First-principles data

PET-MAD-S 1.6+D3(BJ) (machine-learned potential) gives SnH4 (C2/c) (remark: doubtful: it relaxed to a cell whose proportions differ from the given one's by over 8%) a cell volume V of 305.8 Å³ and a number of formula units Z of 4.